Simulation summary

PBEsol run on GeNa2S4Sr (#161) finished: unit cell volume (hexagonal axes) = 3295 Å³, number of atoms in the cell = 144
r2SCAN run on indium gallium aluminum antimonide (In2GaAl2Sb5) (#160) finished: cell volume V (hexagonal axes, 30 atoms) = 947.2 Å³
SevenNet-l3i5 (machine-learned potential) run on calcium cadmium fluoride (CaCdF4) (#65) finished: unit cell volume (12 atoms) = 194.6 Å³
r2SCAN run on intermetallic La3Cu2Zn7 (#12) finished: cell volume (Z = 2) = 452.5 Å³, volume per atom = 18.85 Å³
r2SCAN run on HfTiMoPd (P4mm) finished: unit-cell volume (4 atoms) = 67.48 Å³, volume per atom = 16.87 Å³
r2SCAN run on GeSi2Ti2V (#65) finished: cell volume V = 171.5 Å³, number of atoms in the cell = 12
r2SCAN run on intermetallic HfRh6Ga (#123) finished: conventional cell volume = 115.4 Å³, number of atoms in the cell = 8, volume per atom = 14.43 Å³
r2SCAN run on intermetallic Pd3Ag2Bi (#65) finished: conventional cell volume = 208.4 Å³, number of atoms in the cell = 12
HSE06 run on beryllia (#225) finished: volume of the conventional unit cell = 46.88 Å³, number of atoms in the cell = 8, volume per atom = 5.860 Å³
SevenNet-l3i5 (machine-learned potential) run on Ba3S4SrTe4Zr2 (#38) finished: unit cell volume = 877.9 Å³, number of atoms in the cell = 28
rigid-ion Morse (force field) run on Zn2SnO4 (I-42m) finished: cell volume V = 195.8 Å³, number of atoms in the cell = 14
r2SCAN+rVV10 run on CoPtS2Br2 (R-3m) finished: unit cell volume (hexagonal axes, Z = 3) = 390.6 Å³, volume per atom = 21.70 Å³
PET-OMat-S (machine-learned potential) run on lutetium iron silicide (LuFeSi) (#62) finished: unit cell volume = 190.1 Å³, number of formula units Z = 4, volume per atom = 15.84 Å³
r2SCAN run on sodium cerium selenide (NaCeSe2) (#166) finished: volume of the unit cell (hexagonal axes, Z = 3) = 333.6 Å³, volume per atom = 27.80 Å³
r2SCAN run on intermetallic Ni6Pt5 (#1) finished: unit cell volume (Z = 1) = 143.2 Å³, volume per atom = 13.02 Å³
PBE run on potassium niobium oxide (#221) finished: unit cell volume (Z = 1) = 65.24 Å³
r2SCANh run on Mg2SSe (#166) finished: unit-cell volume (hexagonal axes) = 227.3 Å³, number of formula units Z = 3
r2SCAN run on strontium lanthanum silicide (Sr2LaSi) (#62) finished: unit cell volume = 606.1 Å³, number of atoms in the cell = 16
PET-OMat-S (machine-learned potential) run on Al3AsInP3 (#25) finished: unit cell volume (8 atoms) = 182.2 Å³
r2SCAN run on HfMoGa (Imma) finished: unit-cell volume (Z = 4) = 206.9 Å³, volume per atom = 17.24 Å³
r2SCAN run on copper silver sulfide (#70) finished: cell volume V = 901.9 Å³, number of atoms in the cell = 48, volume per atom = 18.79 Å³
PBEsol run on titanium platinum nickel silicide (TiPtNi2Si4) (#6) finished: cell volume V = 108.5 Å³, number of atoms in the cell = 8
PET-OMat-S (machine-learned potential) run on Hg2Zn2SeTe3 (P3m1) finished: cell volume V = 253.4 Å³, number of formula units Z = 1
PBEsol run on Ca2Ge4InLa2Sn (#10) finished: cell volume V (10 atoms) = 245.5 Å³, volume per atom = 24.55 Å³
r2SCAN run on intermetallic Mg2Ni2AgZn5 (#127) finished: unit cell volume = 295.0 Å³, number of formula units Z = 2
r2SCAN run on Ba2Ge2NiP5 (#2) finished: volume of the conventional unit cell = 1893 Å³, number of atoms in the cell = 80
SevenNet-l3i5 (machine-learned potential) run on cesium potassium platinum hydride (CsKPtH2) (#160) finished: cell volume (hexagonal axes, Z = 3) = 455.2 Å³, volume per atom = 30.34 Å³
r2SCAN+rVV10 run on SrLaSbTe (R3m) finished: unit cell volume (hexagonal axes, 12 atoms) = 434.3 Å³
PET-OMAD-S (machine-learned potential) run on intermetallic PtInAl (#216) finished: cell volume (Z = 4) = 233.9 Å³, volume per atom = 19.49 Å³
r2SCAN+U run on perovskite O3VY (#62) finished: unit cell volume = 225.8 Å³, number of formula units Z = 4
r2SCAN run on LaInGa2O6 (P212121) finished: volume of the unit cell (80 atoms) = 962.4 Å³
PET-OMat-S (machine-learned potential) run on Hf3GeO8 (P-4m2) finished: unit-cell volume = 133.5 Å³, number of atoms in the cell = 12